r²SCAN predicts that HfCuNS (R-3m, rhombohedral) has a mean atomic volume of 14.0 Å^3/atom.
r²SCAN predicts that Ta4BTe5 (C2/m, monoclinic) has an interband ε_2 at 3 eV of 11 and an interband ε_2 at 5 eV of 11.
r2SCAN+rVV10 predicts that AgLa2CsS4 (Cmcm, orthorhombic) has an energy above hull (E_hull) of 0.0 meV per atom, a cohesive energy per atom of 5.02 eV/atom and a ρ of 4.78 g/cm³.
r2SCAN+U gives perovskite NiLaO3 (R-3c, rhombohedral) a F_vib including zero-point energy at 50 K of 55 meV per atom, a F_vib including zero-point energy at 100 K of 53 meV per atom, a F_vib including zero-point energy at 200 K of 43 meV per atom, a F_vib including zero-point energy at 298 K of 24 meV per atom, a F_vib including zero-point energy at 600 K of -72 meV per atom and a F_vib including zero-point energy at 1000 K of -256 meV per atom.
r2SCAN with HSE06 band edges gives a native strontium interstitial in cubic perovskite SrSiO3 (in the growth that favours it most) (remark: further charges may be stable) a formation energy with the Fermi level at midgap of 11.97 eV.
r2SCAN+rVV10 gives the Sr3V2O8(0001)/BeO(0001)A interface a work of separation of 2.35 J m⁻², a minimum interfacial distance of 1.84 Å and an interface dipole potential step ΔV of -3.15 eV.
r2SCAN+rVV10 predicts that ZnTl2GeTe4 (I-42m, tetragonal) has a zz component of the Ge electric-field-gradient tensor in its principal axis system of 0.30 ×10²¹ V/m², a Ge-site field-gradient asymmetry parameter of 0.00, a magnitude of the Ge quadrupole coupling constant of 1.43 MHz, a highest Ge NQR frequency of 0.238 MHz, a zz component of the Te electric-field-gradient tensor in its principal axis system of 44.3 ×10²¹ V/m² and a Te-site field-gradient asymmetry parameter of 0.35.
r²SCAN predicts that InAu2Ca (Fm-3m, cubic) has an interband ε_2 at 3 eV of 2.5 and an interband ε_2 at 5 eV of 6.3.